DFT results

HSE run on copper zinc silicon selenide in I-4, tetragonal finished: formation energy = -0.56 eV/atom
r²SCAN+U run on Na2BaNpCl8 in P2/m finished: calculated energy band gap = 1.68 eV